Calculated properties

r²SCAN gives Ga8In2Cu (P4/mmm, No. 123) a bare Drude plasma energy of 7.89 eV, a lowest of the three principal unscreened plasma energies of 5.66 eV, an energy of the lowest-lying plasmon of 13.20 eV, a −ε1/ε2 at 633 nm of 1.7, a fraction of incident sunlight absorbed by an opaque specimen of 14 % and a T_lum (film thickness 10 nm) of 13 %.

r²SCAN predicts that Zr6AgBi (Fmmm) has a bare Drude plasma energy of 3.20 eV, a lowest of the three principal unscreened plasma energies of 2.21 eV, an energy of the lowest-lying plasmon of 16.07 eV, a fraction of incident sunlight absorbed by an opaque specimen of 42 %, a T_lum (film thickness 10 nm) of 24 % and a width of the hyperbolic region of 0.00 eV.

r²SCAN predicts that Zn2Sc5Sb (I4/mcm, No. 140) has a bare Drude plasma energy of 1.81 eV, a lowest of the three principal unscreened plasma energies of 1.65 eV, an energy of the lowest-lying plasmon of 14.32 eV, a −ε1/ε2 at 633 nm of 0.35, a fraction of incident sunlight absorbed by an opaque specimen of 46 % and a T_lum (film thickness 10 nm) of 40 %.

r²SCAN gives AlAuAg (Cmcm, No. 63) a bare Drude plasma energy of 7.66 eV, a lowest of the three principal unscreened plasma energies of 7.15 eV, a −ε1/ε2 at 633 nm of 0.60, a fraction of incident sunlight absorbed by an opaque specimen of 25 %, a T_lum (film thickness 10 nm) of 22 % and a width of the hyperbolic region of 0.00 eV.